First-principles data

Sr$_2$Nb$_5$O$_9$ (space group P4/mmm)
functional: G₀W₀@r²SCAN
G0W0 band narrowing at the Fermi level (r2SCAN starting point): 0.00 %
occupied bandwidth from G₀W₀ on top of r²SCAN: 9.35 eV
G0W0 quasiparticle weight at the Fermi level (r2SCAN starting point): 0.655

Ta$_2$O$_3$N (space group Pn$\bar{3}$m)
functional: G₀W₀@r²SCAN
G0W0 band narrowing at the Fermi level (r2SCAN starting point): 18 %
occupied bandwidth from G₀W₀ on top of r²SCAN: 0.79 eV
G0W0 quasiparticle weight at the Fermi level (r2SCAN starting point): 0.56